Simulation summary

Sr2TmSbO6 (space group P21/c) (at 600 K) was studied in r2SCAN, where its frequency below which heat is carried in 100 nm grains (50%) equals 63 cm-1 and its frequency below which heat is carried in 100 nm grains (90%) equals 236 cm-1. orthorhombic ZnBeTe2 (space group Pmn21) (absolute temperature 300 K) was studied in r2SCAN+rVV10, where its frequency below which heat is carried in 100 nm grains (50%) equals 69 cm-1 and its frequency below which heat is carried in 100 nm grains (90%) equals 115 cm-1. Within r2SCAN+U, Li2MnSiO4 (space group Pc) (at 300 K) is found to have a frequency below which heat is carried in 100 nm grains (50%) of 79 cm-1 and a frequency below which heat is carried in 100 nm grains (90%) of 191 cm-1. Within r2SCAN+rVV10, trigonal SiH (space group P-3m1) (absolute temperature 300 K) is found to have a frequency below which heat is carried in 100 nm grains (50%) of 112 cm-1. schafarzikite-type MgSb2O4 (absolute temperature 300 K) was studied in r2SCAN, where its frequency below which heat is carried in 100 nm grains (50%) equals 61 cm-1 and its frequency below which heat is carried in 100 nm grains (90%) equals 337 cm-1. Within r2SCAN+rVV10, monoclinic AgCd2GaSe2S2 (space group Cm) (absolute temperature 300 K) is found to have a frequency below which heat is carried in 100 nm grains (50%) of 36 cm-1 and a frequency below which heat is carried in 100 nm grains (90%) of 111 cm-1. zircon-type erbium orthophosphate (absolute temperature 600 K) was studied in r2SCAN, where its frequency below which heat is carried in 100 nm grains (50%) equals 82 cm-1 and its frequency below which heat is carried in 100 nm grains (90%) equals 287 cm-1. NdSe2 (space group P21/c) (at 300 K) was studied in r2SCAN+rVV10, where its frequency below which heat is carried in 100 nm grains (50%) equals 59 cm-1 and its frequency below which heat is carried in 100 nm grains (90%) equals 128 cm-1.